NaCaVF6 in P4_2nm, no. 102; r2SCAN+U shifted to the HSE06 gap; refractive index extrapolated to infinite wavelength 1.44; ion-clamped dielectric constant 2.07; refractive index at a wavelength of 589 nm 1.45; optical anisotropy Δn in the long-wavelength limit 0.017; birefringence Δn at 589 nm 0.018; V-number 78
Ti2Pd2GaBi in I-42d, no. 122; r2SCAN shifted to the HSE06 gap + spin-orbit coupling; refractive index extrapolated to infinite wavelength 4.79; ion-clamped dielectric constant 23.0; refractive index at a wavelength of 589 nm 4.63; optical anisotropy Δn in the long-wavelength limit 0.016; birefringence Δn at 589 nm 0.251; energy at which direct absorption first reaches 1 per micrometre 1.05 eV
Cs3Sc2NpTe6 in C2/m; r2SCAN+rVV10 shifted to the HSE06 gap; refractive index extrapolated to infinite wavelength 2.58; ion-clamped dielectric constant 6.64; refractive index at a wavelength of 589 nm 3.10; optical anisotropy Δn in the long-wavelength limit 0.231; birefringence Δn at 589 nm 0.654; energy at which direct absorption first reaches 1 per micrometre 1.82 eV
CoSnO3 in R-3; r2SCAN+U shifted to the HSE06 gap; refractive index extrapolated to infinite wavelength 2.02; ion-clamped dielectric constant 4.08; refractive index at a wavelength of 589 nm 2.07; optical anisotropy Δn in the long-wavelength limit 0.046; birefringence Δn at 589 nm 0.049; V-number 26